| Compound | Space group | System | Theory | Remark | Result |
|---|---|---|---|---|---|
| BaTeSe₃ | Pnma | - | r2SCAN+rVV10 | - | first-neighbor distance r(Te–Se) 2.53 Å; first-neighbor distance r(Ba–Se) 3.37 Å |
| a-B–Si–Y–O–N (24.9 at.% B, 10.3 at.% Si, 7.7 at.% Y, 32.6 at.% O and 24.6 at.% N) | - | - | r2SCAN+rVV10 | a learned potential made the glass | high-frequency dielectric constant 3.21; static dielectric constant 7.76 |
| CuInSiS₄ | I4̄ | vacant indium site (VIn), growth conditions most conducive to defect formation | r2SCAN with HSE06 band edges | further charges may be stable | formation energy for EF in the middle of the band gap 2.31 eV |
| SrMnSn | P4/nmm | - | r2SCAN meta-GGA | - | phonon band center 119 cm-1; Debye temperature from the mean phonon frequency 228 K; largest phonon band gap 11 cm-1; vibrational zero-point energy 22.1 meV per atom; isochoric specific heat capacity (298 K) 0.278 kJ/(kg K) |
| RbAuCl₄ | C2/c | - | B3LYP | - | calculated Eg (direct) 3.53 eV |
| ZrTi4Co | P4/mmm | Ta substituting for Zr, 1 in 4 | r2SCAN meta-GGA | - | density of states within about 0.4 eV of the Fermi energy 1.072 states/eV per atom; electron spin polarization in an energy window around EF 3.19 %; net spin magnetic moment per cell 1.7 μ_B; maximum site-projected spin moment 1.212 μ_B |
| Cs₃RbNa₂As₂ (112̄0) | P3m1 | 5.4 Å thick | MS-B86bl | - | valence band maximum below the vacuum level 1.69 eV |
| normal spinel Mg₂TiO₄ | - | ISPIN = 1 | r2SCAN meta-GGA | - | elastic shear modulus 88.6 GPa; Young's modulus 226 GPa |
| Cs₂CeI₂Br₄ | I4/mmm | - | r2SCAN+rVV10 | - | energy above the hull (EAH) 16 meV per atom; cohesive energy Ec 3.49 eV per atom; D_calc 4.51 g/cc; ΔHf (incl. SOC) -1.848 eV per atom |
| AgNpBr₄ | P2/m | - | r2SCAN+rVV10 | - | effective mass of electrons 13.00 m₀ |
| CaHgO₂ | R3̄m | under uniaxial strain of +4.5% in the [112̄0] direction, other dimensions fixed | PET-OMAD-S (machine-learned potential) | - | E_strained − E_unstrained 9.614 meV per atom; uniaxial stress σ (positive in tension) 3.877 GPa |
| GeSiBr | P6₃/mmc | - | r2SCAN meta-GGA | - | D_calc 3.83 g/cc; decomposition energy (negative if stable) 52 meV per atom; cohesive energy Ec 3.62 eV per atom |
| BaTiIrO₆ | P312 | - | r2SCAN meta-GGA | - | D_calc 5.85 g/cc; decomposition energy (negative if stable) 35 meV per atom; cohesive energy Ec 5.63 eV per atom |
| In₃AlSb₄ | P4̄3m | indium antisite on the aluminum site (InAl), growth conditions most conducive to defect formation | r2SCAN+rVV10 with HSE06 band edges | - | E_form at the VBM (q = 0) -0.08 eV |
| R-3m CdCN2(01-12) on P42/mbc PdSe(110) | - | - | r2SCAN+rVV10 with HSE06 band edges | - | conduction-band edge of the film above that of the substrate 2.89 eV |
| K2NiF4-type Ca₂SiO₄ | I4/mmm | - | B3PW91 | - | calculated min. direct gap 7.233 eV |
| ZnAlPS | R3m | +1% (101̄0) biaxial strain | HSE06 hybrid DFT | - | calculated VBM–CBM gap 2.92 eV |
| chalcopyrite BeSiP₂ | - | aluminum substitutional on silicon (AlSi), growth conditions most conducive to defect formation | r2SCAN with HSE06 band edges | - | E_form at the VBM (q = 0) 1.24 eV; E_form at the VBM (q = -1) 1.33 eV |
| Hf₂ON₂ | C2/m | - | r2SCAN meta-GGA | - | formation energy from the elements -2.39 eV per atom |
| NaBiO2 | C2/c | - | r2SCAN meta-GGA | - | mean force-constant self-term for Na 43 N/m; mean force-constant self-term for Bi 257 N/m; mean force-constant self-term for O 127 N/m |
| a-Hf–Zr–Al–Si–O–N (26.6 at.% Hf, 6.6 at.% Zr, 3.9 at.% Al, 2 at.% Si, 30.5 at.% O and 30.5 at.% N) | - | - | r2SCAN+rVV10 | a learned potential made the glass | material density 8.45 g/cc |
| SrRuIrSn₂ | P4/nmm | - | r2SCAN meta-GGA | - | average QTAIM charge of Sr 1.43 e; average QTAIM charge of Ru -0.74 e; average QTAIM charge of Ir -1.43 e; average QTAIM charge of Sn 0.38 e |
| Ca2Pd3O8 | R-3m | at 600 K | r2SCAN meta-GGA | - | κL 12 W m-1 K-1; isotopically pure lattice thermal conductivity 12 W m-1 K-1; phonon thermal conductivity κph in grains of size 100 nm 8.0 W m-1 K-1; phonon thermal diffusivity Dph 4.1 mm²/s; isochoric volumetric heat capacity 2.97 MJ/(m³ K); heat-capacity-weighted relative anharmonic linewidth (% of phonon frequency) 1.3 |
| NiCu₂AgAuAl₂ | P4/nmm | - | r2SCAN meta-GGA | - | formation energy from the elements -0.30 eV per atom |